r²SCAN predicts that GaHgEr in No. 186 has a unit cell volume (Z = 2) of 129.1 Å³.
r²SCAN gives AgPdSc2 in No. 225 a cell volume of 301.4 Å³ and a number of formula units Z of 4.
MACE-MPA-0 (machine-learned potential) gives In5Pd4Co in No. 123 a conventional cell volume (Z = 1) of 173.1 Å³.
r2SCAN+rVV10 gives Nd2CdTe4 in Fd-3m a volume of the unit cell of 2092 Å³ and a number of atoms in the cell of 56.
PBE gives trigonal barium silicide a volume of the conventional unit cell of 76.67 Å³ and a number of atoms in the cell of 3.
MACE-MPA-0 (machine-learned potential) predicts that PbSrP in No. 129 has a unit-cell volume of 185.4 Å³, a number of atoms in the cell of 6 and a volume per atom of 30.89 Å³.
r2SCAN+rVV10 predicts that NiLa4Cl5 in No. 71 has a volume of the conventional unit cell (20 atoms) of 545.8 Å³.
HSE06 predicts that Ga2InAsSb2 in No. 156 has a unit cell volume (6 atoms) of 173.7 Å³.